Calculations on ZrRuAs in P-62m, No. 189 with r2SCAN+rVV10 yield a highest plasma frequency ωp in any direction of 4.08 eV and a plasma frequency anisotropy ωp,max/ωp,mid of 2.3.
With PBEsol, we obtain for Si: silicon with 1 O and 2 H added, and 1 Si removed, structure 83e84c an energy relative to the starting structure of 0.50 eV.